Task: estimate the r²SCAN result for PbLa2S4 (I-42d, No. 122).
Answer: Pb-site Vzz 14.0 ×10²¹ V/m², (Vxx − Vyy)/Vzz at the Pb site 0.00, La-site Vzz 7.98 ×10²¹ V/m², (Vxx − Vyy)/Vzz at the La site 0.57, size of the La NMR quadrupolar coupling CQ 39.7 MHz and highest-frequency La NQR line 8.22 MHz

Task: estimate the r2SCAN+rVV10 result for Cs3Am2Cl8 (P-1, No. 2).
Answer: formation energy per atom -2.43 eV per atom

Task: estimate the r²SCAN result for CuZn2F8 (C2/m) (at 300 K).
Answer: median mean free path of heat-carrying phonons 12 nm, median group velocity of heat-carrying phonons 2.3 km s⁻¹ and median heat-carrier lifetime 3.5 ps

Q: What does r²SCAN give for Fe2PtPdNi2 (P4/mmm, No. 123)?
A: The elastic stiffness coefficient c13 is 173.4 GPa, the elastic stiffness coefficient c33 is 257.0 GPa, the elastic stiffness coefficient c44 is 98.31 GPa, the largest on-site spin moment is 3.187 μ_B, the Poisson's ratio (Voigt–Reuss–Hill average) is 0.344 and the longitudinal acoustic velocity (polycrystalline average) is 5.047 km s⁻¹.

Q: What does r2SCAN+rVV10 shifted to the HSE06 gap give for C13H11AgClN3 (P-1)?
A: The static refractive index n(0) is 1.89, the electronic dielectric constant is 3.58, the refractive index n (λ = 589 nm) is 1.97, the birefringence Δn at long wavelengths is 0.446, the birefringence (λ = 589 nm) is 0.524 and the Abbe number is 13.

Q: What does r2SCAN+rVV10 give for C11H12N4O (P-1, No. 2)?
A: The formation energy relative to the convex hull is 188 meV atom⁻¹, the crystal binding energy relative to isolated atoms is 4.93 eV per atom and the ρ_calc is 1.44 g/cm^3.

Q: What does PBEsol give for Y3Bi5O4 (C2, No. 5)?
A: The V/N is 23.3 Å^3/atom.

Task: estimate the r²SCAN result for Th2Zn17-type Y2Fe17.
Answer: shear modulus 72.9 GPa, elastic modulus (E) 186 GPa, Poisson ratio (ν) 0.28, ρ_calc 7.16 g/cm^3, bulk modulus of elasticity 138 GPa and universal elastic anisotropy (AU) 0.02
In the lab, Y2Fe17 (Th2Ni17 type, P63/mmc) shows a density of 7.267 g/cm³ (X-ray density).

Task: estimate the HSE06 result for the complex formed by substitutional C on the O site and substitutional C on the O site (C_O–C_O) in bixbyite indium oxide (remark: a level of C_O–C_O may be missing).
Answer: binding energy Eb (EF at the CBM, energy cost of separating the pair) 5.18 eV and binding energy Eb (neutral defects, energy cost of separating the pair) 5.18 eV

Task: estimate the r2SCAN+U+rVV10 shifted to the HSE06 gap result for VCl3 (P-1).
Answer: static refractive index n(0) 1.96, electronic dielectric constant 3.84, refractive index n (λ = 589 nm) 2.03, birefringence Δn at long wavelengths 0.157, birefringence (λ = 589 nm) 0.212 and Abbe number 14

Task: estimate the r²SCAN result for MgInGa (F-43m, No. 216).
Answer: elastic modulus c11 83.2 GPa, elastic modulus c12 35.2 GPa and elastic modulus c44 29.4 GPa

Task: estimate the r2SCAN+U result for a (11-3)-oriented Y2CuFeO6 surface (P2_1/c, No. 14) (top layer O, then 3 O).
Answer: local magnetic moment of the topmost Cu atoms 0.10 μ_B and local magnetic moment of the topmost Fe atoms 3.65 μ_B

Q: What does r²SCAN give for BaMnRuAs2 (I-4m2, No. 119)?
A: The bulk elastic modulus is 72 GPa.

Task: estimate the r²SCAN result for La5RuIn2 (Pbam, No. 55).
Answer: La 5d partial density of states at the Fermi level per eV per La atom 0.91, La 4f partial density of states at the Fermi level per eV per La atom 0.082, Ru 4d partial density of states at the Fermi level per eV per Ru atom 0.29, In 5s partial density of states at the Fermi level per eV per In atom 0.011 and In 5p partial density of states at the Fermi level per eV per In atom 0.65

Task: estimate the r²SCAN result for distrontium rhodate (Sr2RhO4) (I4_1/acd, No. 142).
Answer: formation energy per atom -2.22 eV per atom

Task: estimate the r²SCAN result for Ta2Mn3Ni (P6_3/mmc, No. 194) (remark: doubtful: a missing or small moment may come from starting with too little spin, or none).
Answer: formation energy per atom -0.06 eV per atom